Computed values

| Compound | Space group | Theory | Result |
|---|---|---|---|
| BiIn2Se4 | Imma | r2SCAN+rVV10 | energy above the ground-state hull 87 meV/atom; cohesive energy per atom 3.17 eV per atom; electronic DOS g(EF) 0.24 per eV per atom; bare Sommerfeld coefficient 4.06 mJ/(mol K²); density 6.14 g/cm^3; ΔEf with SOC -0.467 eV per atom |
| MnCo4Se8 | F-43m | r²SCAN | energy above the ground-state hull 42 meV/atom; cohesive energy per atom 3.65 eV per atom; electronic DOS g(EF) 0.17 per eV per atom; bare Sommerfeld coefficient 5.2 mJ/(mol K²); density 6.07 g/cm^3 |
| Sn4Ni2Co | C2/m | PBEsol+DMFT | Sommerfeld coefficient γ 11.137 mJ/(mol K²) |
| TaInS2 | P-6m2 | r²SCAN | energy above the ground-state hull 0.0 meV/atom; cohesive energy per atom 5.07 eV per atom; electronic DOS g(EF) 0.34 per eV per atom; bare Sommerfeld coefficient 3.20 mJ/(mol K²); density 7.14 g/cm^3; ΔEf with SOC -1.004 eV per atom |
| trigonal V6C5 | - | r2SCAN+DMFT at 600 K with a fixed double counting | minimum of the magnetic-ion character at the VBM and at the CBM (DMFT, 0 if gapless or if the gap is set by a wide band) 0.00 %; electronic heat capacity coefficient by DMFT 13.9 mJ/(mol K²) |
| LaY3Mg6 | P21/m | r²SCAN | energy above the ground-state hull 41 meV/atom; cohesive energy per atom 2.74 eV per atom; electronic DOS g(EF) 0.79 per eV per atom; bare Sommerfeld coefficient 18.6 mJ/(mol K²); density 3.34 g/cm^3 |
| Zn5Zr4Sc | P4/mmm | r²SCAN | energy above the ground-state hull 5 meV/atom; cohesive energy per atom 3.75 eV per atom; electronic DOS g(EF) 0.53 per eV per atom; bare Sommerfeld coefficient 12.5 mJ/(mol K²); density 6.67 g/cm^3 |
| RhCo3Ni2 | Amm2 | PBEsol+DMFT | Sommerfeld coefficient γ 120.72 mJ/(mol K²) |